Calculated properties

CsUO$_{3}$ (Pm$\bar{3}$m, no. 221) / r2SCAN+U / energy above hull: 0.0 meV/atom / density: 8.22 g/cm³
AsAt$_{3}$ (R$\bar{3}$, no. 148) / rVV10 / elastic constant C13: 11.25 GPa / elastic constant C33: 27.85 GPa / elastic constant C44: 8.32 GPa / Poisson's ratio (Hill average): 0.279